{"formula": "La3PtAl3Ge2", "sg": "No. 189", "xc": "r²SCAN", "optical dielectric constant (real part, 633 nm)": 8.1, "Im(ε) at 633 nm": 23}